Simulation summary

r2SCAN+U run on BaNiPdO4 (Imma, #74), (110) face, terminated by half a plane of Ba over 2 O finished: displacement of surface barium atoms away from the middle of the slab = -0.03 Å
r2SCAN+rVV10 run on Tl4Ta2S11 (P-1, #2), (001) face, terminated by Tl over S finished: displacement of surface thallium atoms away from the middle of the slab = -0.18 Å
r2SCAN run on YBiO4 (P2/c, #13), (001) face, terminated by O over O and YBi finished: displacement of surface oxygen atoms away from the middle of the slab = -1.22 Å
r2SCAN+U run on Mn2TiO4 (P4322), (110) surface, ending in half a plane of Mn over O finished: displacement of surface manganese atoms away from the middle of the slab = -0.75 Å
r2SCAN run on half-Heusler ZrNiBi, (110) face, terminated by ZrNiBi over ZrNiBi finished: displacement of surface zirconium atoms away from the middle of the slab = -0.12 Å, displacement of surface nickel atoms away from the middle of the slab = -0.17 Å, displacement of surface bismuth atoms away from the middle of the slab = 0.25 Å
r2SCAN run on Yb2Ru2O7 (Fd-3m), (100) surface, ending in half a plane of Yb2Ru2 over O finished: displacement of surface ytterbium atoms away from the middle of the slab = -0.42 Å, displacement of surface ruthenium atoms away from the middle of the slab = -0.91 Å
r2SCAN+U run on YCrSeO6 (P-31c), (0001) surface, ending in half a plane of CrSe over 3 O finished: displacement of surface chromium atoms away from the middle of the slab = -0.64 Å, displacement of surface selenium atoms away from the middle of the slab = -0.05 Å
r2SCAN run on BaPdSi (P2_13, #198), (110) face, terminated by Ba over BaPdSi finished: displacement of surface barium atoms away from the middle of the slab = -0.17 Å
r2SCAN run on Ta7Fe6 (R-3m, #166), (01-12) face, terminated by half a plane of Ta over Ta and Fe finished: displacement of surface tantalum atoms away from the middle of the slab = -0.02 Å
r2SCAN+rVV10 run on Ge2SiS4 (P2_1/c, #14), (100) face, terminated by Ge over S finished: displacement of surface germanium atoms away from the middle of the slab = -0.03 Å
r2SCAN run on Li5In4 (P-3m1), (10-11) surface, ending in Li over In, Li and In finished: displacement of surface lithium atoms away from the middle of the slab = 0.20 Å
r2SCAN run on half-Heusler ScPtSb (F-43m), (110) surface, ending in ScPtSb over ScPtSb finished: displacement of surface scandium atoms away from the middle of the slab = -0.10 Å, displacement of surface platinum atoms away from the middle of the slab = -0.20 Å, displacement of surface antimony atoms away from the middle of the slab = 0.18 Å
r2SCAN run on ZnAlPSe (R3m, #160), (11-20) face, terminated by ZnAlPSe over ZnAlPSe finished: displacement of surface zinc atoms away from the middle of the slab = -0.39 Å, displacement of surface phosphorus atoms away from the middle of the slab = 0.13 Å, displacement of surface aluminum atoms away from the middle of the slab = -0.51 Å, displacement of surface selenium atoms away from the middle of the slab = 0.22 Å
r2SCAN+U run on α-NaFeO2 (R-3m, #166), (10-17) face, terminated by half a plane of Na over O finished: displacement of surface sodium atoms away from the middle of the slab = 0.07 Å
r2SCAN run on SrNdCuS3 (Pnma, #62), (101) face, terminated by Cu over S and S finished: displacement of surface copper atoms away from the middle of the slab = -0.37 Å
r2SCAN run on NbCo2B (P2_1/c, #14), (011) face, terminated by Co over B finished: displacement of surface cobalt atoms away from the middle of the slab = -0.13 Å
r2SCAN+rVV10 run on DySBr (Pmmn), (013) surface, ending in Br over Dy, Br, 2 S, Dy and Br finished: displacement of surface bromine atoms away from the middle of the slab = 0.02 Å
r2SCAN run on rock-salt HoSe, (110) face, terminated by half a plane of HoSe over HoSe finished: displacement of surface holmium atoms away from the middle of the slab = -0.39 Å, displacement of surface selenium atoms away from the middle of the slab = 0.16 Å
r2SCAN run on CaGe2O5 (Pbam, #55), (010) face, terminated by half a plane of Ge2O2 over O finished: displacement of surface germanium atoms away from the middle of the slab = -0.39 Å, displacement of surface oxygen atoms away from the middle of the slab = -0.51 Å
r2SCAN+U run on MgV4O8 (C2, #5), (001) face, terminated by V2O2 over O finished: displacement of surface vanadium atoms away from the middle of the slab = -0.18 Å, displacement of surface oxygen atoms away from the middle of the slab = -0.05 Å
r2SCAN+U run on Ba2MnV2O8(OH) (P2_1/m, #11), (10-1) face, terminated by 2 O (out of BaO2) over Ba (out of BaO2) and 2 V finished: displacement of surface oxygen atoms away from the middle of the slab = -0.11 Å
r2SCAN run on monoclinic LaPO4, (001) face, terminated by O over 2 O finished: displacement of surface oxygen atoms away from the middle of the slab = -0.05 Å
r2SCAN+rVV10 run on CsSH (I4/m, #87), (110) face, terminated by half a plane of Cs2S2 over H finished: displacement of surface cesium atoms away from the middle of the slab = -0.11 Å, displacement of surface sulfur atoms away from the middle of the slab = -0.11 Å
r2SCAN run on Ru3Al2B2 (Cmmm), (010) surface, ending in B over Ru finished: displacement of surface boron atoms away from the middle of the slab = -0.17 Å